SrAl2Br8 (P2/c)
functional: r2SCAN+rVV10
electron mass within layers: 0.36 m_e
electron density of states mass: 0.45 m_e
effective density of conduction states at 300 K: 7.6e+18 per cm³
distance to the next conduction band: 0.62 eV
hole mass: 3.5 m_e
hole mass within layers: 2.8 m_e

TlUOBr₄ (No. 12)
functional: r2SCAN+rVV10
electron mass within layers: 22 m_e
electron density of states mass: 9.7 m_e
effective density of conduction states at 300 K: 7.6e+20 per cm³
distance to the next conduction band of its spin: 0.03 eV
hole density of states mass: 29 m_e
effective density of valence states at 300 K: 3.8e+21 per cm³

BaPuO2(TeO3)2 (C2/m)
functional: r2SCAN+rVV10
electron mass within layers: 4.1 m_e
electron density of states mass: 7.1 m_e
effective density of conduction states at 300 K: 4.7e+20 per cm³
distance to the next conduction band of its spin: 0.13 eV
distance to the conduction bottom of the other spin: 0.46 eV
hole mass: 16 m_e

C10H12CuN2O8S2 (P21/c)
functional: r2SCAN+rVV10
electron mass within layers: 18 m_e
electron density of states mass: 12 m_e
effective density of conduction states at 300 K: 9.9e+20 per cm³
distance to the next conduction band of its spin: 0.00 eV
distance to the conduction bottom of the other spin: 1.36 eV
hole mass: 9.8 m_e

CaN₂F₂ (No. 12)
functional: r2SCAN+rVV10
electron mass within layers: 2.7 m_e
electron density of states mass: 8.7 m_e
effective density of conduction states at 300 K: 6.5e+20 per cm³
distance to the next conduction band: 0.43 eV
hole mass: 15 m_e
hole mass within layers: 14 m_e

GaPSe₄ (No. 14)
functional: r2SCAN+rVV10
electron mass within layers: 1.0 m_e
electron density of states mass: 1.5 m_e
effective density of conduction states at 300 K: 4.5e+19 per cm³
distance to the next conduction band: 0.06 eV
hole mass: 1.1 m_e
hole mass within layers: 0.99 m_e

Sc(NH₃)(NH₂)F₂ (No. 14)
functional: r2SCAN+rVV10
electron mass within layers: 8.7 m_e
electron density of states mass: 8.5 m_e
effective density of conduction states at 300 K: 6.2e+20 per cm³
distance to the next conduction band: 0.00 eV
hole mass: 7.9 m_e
hole mass within layers: 5.6 m_e

SnGe3S4 (Pm)
functional: r2SCAN+rVV10
electron mass within layers: 0.78 m_e
electron density of states mass: 1.6 m_e
effective density of conduction states at 300 K: 4.9e+19 per cm³
distance to the next conduction band: 0.23 eV
hole mass: 0.90 m_e
hole mass within layers: 0.73 m_e